First-principles data

At the HSE06 level, a (010)-oriented surface of monoclinic Ag5Cu (#8) (5.6 Å film) shows a work function of 4.03 eV.
At the r2SCAN level, a (001)-oriented surface of orthorhombic Ge2NiSr (#63) (outermost layer Ge2NiSr, subsurface Ge2NiSr) shows a work function of 3.65 eV.
At the r2SCAN level, a (001)-oriented surface of CrB-type vanadium monoboride (#63) (outermost layer VB, subsurface VB) shows a work function of 3.99 eV.
According to LDA, a (110)-oriented surface of tetragonal CaNi5Sc4 (#123) (9.0 Å film) has a work function of 3.43 eV.
At the r2SCAN level, a (100)-oriented surface of L12 Rh3Sc (outermost layer 2 Rh, subsurface ScRh) shows a work function of 4.85 eV.
At the PBEsol level, a (100)-oriented surface of cubic Cu2OTi3 (#213) shows a work function of 3.89 eV.
At the r²SCAN+rVV10 level, a (110)-oriented surface of tetragonal Mn2O6Te (#136) shows a work function of 6.01 eV.
According to r2SCAN, a (100)-oriented surface of orthorhombic Co3Ga (#59) (outermost layer Co3Ga, subsurface Co3Ga) has a work function of 4.90 eV.
According to r²SCAN+rVV10, a (100)-oriented surface of tetragonal NiRhTaZn (#119) (5.8 Å film) has a work function of 4.62 eV.
According to r2SCAN, the (101) surface of Pt8Al21 (I41/a) (ending in Al over PtAl3, Pt, Al, PtAl and 4 Al) has a work function of 4.37 eV.
At the r²SCAN+rVV10 level, a (101)-oriented surface of tetragonal SbYZr (#139) (outermost layer a half layer of Y, subsurface Zr) shows a work function of 3.29 eV.
According to r2SCAN, a (001)-oriented surface of orthorhombic NiSi2Zr (#63) (no spin) has a work function of 4.44 eV.
At the r2SCAN level, a (210)-oriented surface of tetragonal B2GeIr5Mg2 (#127) (outermost layer Ir2B2, subsurface Ir) shows a work function of 5.21 eV.
According to r2SCAN, a (111)-oriented surface of cubic InNi4Zr (#216) (outermost layer 3 Ni, subsurface Zr) has a work function of 4.82 eV.
According to r2SCAN, the (001) surface of CaNiZnSi2 (I-4m2) (ending in half a plane of Si over Ca) has a work function of 4.22 eV.
According to r2SCAN, a (112)-oriented surface of tetragonal ScNi2B2C (scandium nickel borocarbide) (#139) (no spin) has a work function of 4.47 eV.
At the r²SCAN+rVV10 level, the (110) surface of Ru2Co3Al5 (P4/mmm) (8.2 Å film) shows a work function of 4.84 eV.
According to r2SCAN, a (001)-oriented film of MoNi2 (about 11 Å thick, with Co for the outermost Ni) (remark: doubtful) has a work function of 3.92 eV.
According to AM05, a (100) film of Zn2InAl2 (about 10 Å thick (on the ordered crystal's own axes), with Sn for the outermost In) has a work function of 4.14 eV.
At the r2SCAN level, a (010)-oriented surface of orthorhombic Al2LaPd (#63) (outermost layer La, subsurface 2 Al) shows a work function of 2.15 eV.
At the r2SCAN level, a (210)-oriented surface of tetragonal V2C (divanadium carbide) (#136) shows a work function of 4.34 eV.
According to r2SCAN, the (101) surface of TaNb5Sb2 (P-4m2) (ending in TaNb over 2 Nb) has a work function of 3.64 eV.
At the PBEsol level, a (110)-oriented surface of tetragonal N4ZnZr8 (#87) shows a work function of 3.65 eV.
At the r2SCAN level, the (130) surface of Mn2FeN3 (C2/c) shows a work function of 4.34 eV.
At the r2SCAN level, the (010) surface of TiFe6Al6 (Immm) (ending in Al over 6 Fe) shows a work function of 4.69 eV.
At the r2SCAN level, a (001)-oriented surface of orthorhombic AlGeSrZn2 (#44) (outermost layer a half layer of Sr, subsurface Zn) shows a work function of 2.28 eV.
According to r2SCAN, a (010)-oriented surface of orthorhombic IrSc3 (#62) has a work function of 2.97 eV.
At the r2SCAN level, a (021)-oriented surface of orthorhombic WP2 (tungsten diphosphide) (#36) (outermost layer a half layer of P, subsurface P and W) shows a work function of 5.07 eV.
At the r2SCAN level, a (101)-oriented surface of orthorhombic CaMgPb (#62) shows a work function of 3.07 eV.
According to HSE06, a (110)-oriented film of Fe5Si4W (about 8 Å thick (on the ordered crystal's own axes), with Os for the outermost Fe) has a work function of 4.96 eV.
According to PBEsol, a (010)-oriented surface of orthorhombic Fe4Mn (#69) (7.8 Å film) (remark: doubtful) has a work function of 4.93 eV.
According to r2SCAN, a (110)-oriented surface of MoPt2-type Pt2W has a work function of 5.33 eV.